Simulation summary

formula & symmetry & case & functional & result \\
\hline
NbRhCo2 & P4/mmm & - & SG4 & (ρλ)_ab 9.446 10⁻¹⁶ Ω m²; (ρλ)_c 8.708 10⁻¹⁶ Ω m² \\
LaCuAuGe2 & I-4m2 & - & PBEsol & (ρλ)_ab 18.43 10⁻¹⁶ Ω m²; (ρλ)_c 16.64 10⁻¹⁶ Ω m²; ν_H 0.325; v_L (polycrystal) 4.130 km s⁻¹; polycrystalline shear wave velocity 2.102 km s⁻¹; θ_D from the mean sound velocity 262.8 K \\
tetragonal Ru2Ni & I4/mmm & with the lattice vectors of Ru2Pt & r²SCAN & (ρλ)_ab 4.724 10⁻¹⁶ Ω m²; (ρλ)_c 8.746 10⁻¹⁶ Ω m² \\
AlB2-type MgB2 & - & - & PBEsol & (ρλ)_ab 8.312 10⁻¹⁶ Ω m²; (ρλ)_c 10.65 10⁻¹⁶ Ω m² \\